Simulation summary

With r²SCAN, we obtain for AlNi8Sc3 (R3m) a states at the Fermi level of 0.81 per eV per atom.
Calculations on AgNi3As3 (P2/m) with r2SCAN+rVV10 yield an energy of formation of -0.22 eV/atom.